* BaLaBS$_4$ [C2/m]: SevenNet-0 (machine-learned potential) (remark: without LO-TO splitting) top optical phonon 739 cm⁻¹
* ordered MoS$_{0.25}$Se$_{1.5}$Te$_{0.25}$ [P3m1], As at the Se position (site 2 of 6), 1/24 substitution: r2SCAN+D3(BJ) lattice constant a 3.314 Å, lattice constant c 25.96 Å, mean distance from the doped site to its 3 nearest neighbours 2.497 Å, change in volume per atom -0.564 %